According to r2SCAN+rVV10, C<sub>4</sub>H<sub>12</sub>AlN in P2<sub>1</sub>/c has a C46 of -1.2 GPa.
At the r2SCAN+rVV10 level, HfS2 in R-3m shows a C11 of 151 GPa, a C12 of 29.1 GPa, a C13 of 8.8 GPa, a C33 of 34.9 GPa, a C44 of 6.2 GPa and a C14 of -0.1 GPa.